With DFT (r2SCAN), we obtain for CaPtCuAl$_5$ in No. 44 a CIE 1976 lightness of 82, a CIELAB red-green coordinate a* of -2, a CIELAB b* of -2 and a CIE 1976 a,b chroma of 3.
With DFT (r2SCAN), we obtain for the Bi 4f XPS peak of Bi$_2$O$_2$S (bismuth oxysulfide) in No. 58 (reference: bismuth, in space group 166) a BE relative to the VBM of 157.59 eV, a shift in binding energy of 0.59 eV, a core-level shift excluding final-state screening of -0.23 eV and a relaxation contribution to the binding energy shift of 0.82 eV.
Calculations on Fr$_3$NaBr$_4$ in No. 65 with r2SCAN+rVV10 yield a ΔE$_{hull}$ of 109 meV atom⁻¹, a ρ of 4.77 g/cm3 and a ΔE$_f$ with SOC of -1.835 eV/atom.
With r2SCAN+rVV10, we obtain for LiAg2IBr6 in P1 an electron density-of-states effective mass of 5.8 m_0, a N$_c$ at 300 K of 3.5e+20 cm^-3, an E$_{CB2}$ − E$_{CB1}$ of 0.38 eV, a m$_h$ of 1.3 m_0, a density-of-states mass m$_d$* for holes of 2.8 m_0 and a valence band effective density of states N$_v$ at 300 K of 1.1e+20 cm^-3.
Calculations on Li$_2$TlAlTe$_4$ in No. 82 with r2SCAN+rVV10 yield a ΔE$_{hull}$ of 44 meV atom⁻¹, an atomization energy per atom of 3.09 eV/atom, a ρ of 4.96 g/cm3 and a ΔE$_f$ with SOC of -0.669 eV/atom.
With DFT (r2SCAN), we obtain for LaPtAl in No. 57 a V$_{zz}$ at the La nucleus of -13.0 ×10²¹ V/m², an absolute value of eQV_zz/h at the lanthanum nucleus of 64.7 MHz, a highest pure quadrupole resonance frequency of lanthanum of 13.9 MHz, a V$_{zz}$ at the Al nucleus of -2.32 ×10²¹ V/m² and an EFG asymmetry (Al) of 0.06.
With hybrid DFT (HSE06), we obtain for Ca$_2$VWO$_6$ in No. 12 a magnitude of the largest V magnetic moment within atomic spheres of 1.98 Bohr magnetons.
With r2SCAN+U, we obtain for TlNiGaO$_4$ in No. 74 a separation of the two highest valence bands in the VBM spin channel of 0.00 eV.
With r2SCAN+rVV10, we obtain for a-Si$_{0.62}$C$_{0.38}$ (mass density 2.555 g cm⁻³) (remark: a learned potential made the glass) a harmonic lattice specific heat C$_V$ at 100 K of 0.206 J/g·K, a harmonic lattice specific heat C$_V$ at 150 K of 0.384 J/g·K, a harmonic lattice specific heat C$_V$ at 200 K of 0.538 J/g·K, a harmonic lattice specific heat C$_V$ at 250 K of 0.661 J/g·K, a harmonic lattice specific heat C$_V$ at 300 K of 0.757 J/g·K and a harmonic lattice specific heat C$_V$ at 400 K of 0.885 J/g·K.
Calculations on K$_3$CaPu$_2$O$_6$ in No. 12 with r2SCAN+U yield a ⟨V$_{Bader}$⟩(K) of 19.0 Å3, a ⟨V$_{Bader}$⟩(Ca) of 12.2 Å3, a ⟨V$_{Bader}$⟩(Pu) of 17.6 Å3 and a ⟨V$_{Bader}$⟩(O) of 16.1 Å3.
Calculations on Hf7TiO16 in P1 with DFT (r2SCAN) (remark: signs depend on the cell's orientation) yield a piezoelectric polarisation per unit strain, e$_{21}$ of 2.24 C/m2, a piezoelectric polarisation per unit strain, e$_{22}$ of 2.46 C/m2, a piezoelectric polarisation per unit strain, e$_{23}$ of 3.55 C/m2, a piezoelectric polarisation per unit strain, e$_{24}$ of 0.27 C/m2, a piezoelectric polarisation per unit strain, e$_{25}$ of -0.37 C/m2 and a piezoelectric polarisation per unit strain, e$_{26}$ of 0.14 C/m2.
With r2SCAN+rVV10, we obtain for InAs (110)/cubic GeTe (100), fit 3 a work of separation per unit area of 0.622 J m-2, a minimum interfacial distance of 2.59 Å and an interface dipole potential step ΔV of 0.123 eV.
Calculations on Y$_2$NiCu$_3$Ge$_4$ in No. 115 with DFT (r2SCAN) yield a D(E$_F$) of 0.38 per eV per atom.
With DFT (r2SCAN), we obtain for V5MoGe2 in P-4m2 a cell volume per atom of 13.6 Å³/atom.
With DFT (r2SCAN), we obtain for the (100) surface of Hf7ZrO16 in P-1 (ending in 2 O over 2 O and Hf2O2) an E$_{surf}$ of 1.71 J m-2.
Calculations on a niobium-for-silicon substitution (NbSi) in α-diplatinum silicide (1 in 8) with DFT (PBEsol) yield a density of states within about 0.4 eV of the Fermi energy of 0.294 states/eV per atom.